Calculated properties

According to r2SCAN meta-GGA, Ca2ZnAl3 (R-3m) has a volume of the unit cell (hexagonal axes) of 373.4 Å³ and a number of formula units Z of 3.